Computed values

Task: estimate the r²SCAN result for YZnPO (space group P4/nmm).
Answer: electric field gradient V$_{zz}$ at P -0.29 ×10²¹ V/m², EFG asymmetry (P) 0.00, electric field gradient V$_{zz}$ at O 0.90 ×10²¹ V/m², EFG asymmetry (O) 0.00, O quadrupolar coupling constant C$_{Q}$ (absolute value) 0.559 MHz and highest NQR transition frequency for O 0.168 MHz

Q: What does r²SCAN give for Mg$_{2}$N$_{3}$Nb (space group C2/c, #15)?
A: The electric field gradient V$_{zz}$ at Mg is -0.39 ×10²¹ V/m², the EFG asymmetry (Mg) is 0.96, the Mg quadrupolar coupling constant C$_{Q}$ (absolute value) is 1.88 MHz, the highest NQR transition frequency for Mg is 0.500 MHz, the electric field gradient V$_{zz}$ at Nb is 0.99 ×10²¹ V/m² and the EFG asymmetry (Nb) is 0.66.

Task: estimate the r²SCAN result for CHfInZr (space group R3m, #160).
Answer: electric field gradient V$_{zz}$ at Hf 13.5 ×10²¹ V/m², EFG asymmetry (Hf) 0.00, Hf quadrupolar coupling constant C$_{Q}$ (absolute value) 1103 MHz, highest NQR transition frequency for Hf 236 MHz, electric field gradient V$_{zz}$ at Zr 3.85 ×10²¹ V/m² and EFG asymmetry (Zr) 0.00

Task: estimate the r2SCAN+rVV10 result for Ba$_{2}$PtS$_{6}$U (space group I4/m, #87).
Answer: electric field gradient V$_{zz}$ at Ba -3.27 ×10²¹ V/m², EFG asymmetry (Ba) 0.00, Ba quadrupolar coupling constant C$_{Q}$ (absolute value) 18.7 MHz, highest NQR transition frequency for Ba 9.33 MHz, electric field gradient V$_{zz}$ at U -9.61 ×10²¹ V/m² and EFG asymmetry (U) 0.00